Calculated properties

CrFeAc2O6 in P4/mmm, #123; r2SCAN+U; Fe 3d PDOS per atom integrated over occupied states 5.6; occupied Fe 3d band center relative to the valence band maximum -6.07 eV; Cr 3d PDOS per atom integrated over occupied states 4.1; occupied Cr 3d band center relative to the valence band maximum -2.23 eV; Ac 6d PDOS per atom integrated over occupied states 1.1; occupied Ac 6d band center relative to the valence band maximum -3.57 eV
Zn3LiF8 in Cm, #8; r²SCAN; Zn 3d PDOS per atom integrated over occupied states 9.8; mean energy of the filled zinc 3d states measured from the Fermi level -3.70 eV; F 2p PDOS per atom integrated over occupied states 5.7; mean energy of the filled fluorine 2p states measured from the Fermi level -2.37 eV
Al2La3Ge4 in C2/m, #12; r²SCAN; Ge 4s PDOS per atom integrated over occupied states 1.3; mean energy of the filled germanium 4s states measured from the Fermi level -8.93 eV; Ge 4p PDOS per atom integrated over occupied states 2.8; mean energy of the filled germanium 4p states measured from the Fermi level -3.04 eV
Sc5IrAu2 in Pbam; r²SCAN; Sc 3d PDOS per atom integrated over occupied states 1.9; mean energy of the filled scandium 3d states measured from the Fermi level -1.95 eV; Ir 5d PDOS per atom integrated over occupied states 8.1; mean energy of the filled iridium 5d states measured from the Fermi level -3.03 eV; Au 5d PDOS per atom integrated over occupied states 9.5; mean energy of the filled gold 5d states measured from the Fermi level -5.23 eV
Mn2Rb3Br4Cl3 in Immm, #71; r2SCAN+U+rVV10; Cl 3p PDOS per atom integrated over occupied states 5.7; occupied Cl 3p band center relative to the valence band maximum -2.00 eV
CdAmCsPo3 in Cmcm, #63; r2SCAN+rVV10; Cd 4d PDOS per atom integrated over occupied states 10; mean energy of the filled cadmium 4d states measured from the Fermi level -8.68 eV; Po 6p PDOS per atom integrated over occupied states 4.6; mean energy of the filled polonium 6p states measured from the Fermi level -1.75 eV
V2MgO4 in I41/a, #88; r2SCAN+U; V 3d PDOS per atom integrated over occupied states 3.1; occupied V 3d band center relative to the valence band maximum -2.37 eV; O 2p PDOS per atom integrated over occupied states 5.2; occupied O 2p band center relative to the valence band maximum -4.39 eV
SnTa2B in P63/mmc, #194; r²SCAN; B 2p PDOS per atom integrated over occupied states 2.6; mean energy of the filled boron 2p states measured from the Fermi level -3.65 eV
Bi5InNb3 in P6/mmm, #191; r2SCAN+rVV10; Nb 4d PDOS per atom integrated over occupied states 4.3; mean energy of the filled niobium 4d states measured from the Fermi level -2.30 eV; In 5s PDOS per atom integrated over occupied states 1.9; mean energy of the filled indium 5s states measured from the Fermi level -4.85 eV; In 5p PDOS per atom integrated over occupied states 1.1; Bi 6s PDOS per atom integrated over occupied states 1.8
FeBaSi4O10 in P21212, #18; r2SCAN+U; O 2p PDOS per atom integrated over occupied states 5.2; occupied O 2p band center relative to the valence band maximum -4.53 eV
UCr2Tl2Se6 in C2/m, #12; r2SCAN+rVV10; U 5f PDOS per atom integrated over occupied states 2.9; occupied U 5f band center relative to the valence band maximum -0.73 eV; Se 4p PDOS per atom integrated over occupied states 4.5; occupied Se 4p band center relative to the valence band maximum -2.95 eV
AgIr4La6 in Cmcm, #63; r²SCAN; Ag 4d PDOS per atom integrated over occupied states 9.8; mean energy of the filled silver 4d states measured from the Fermi level -5.08 eV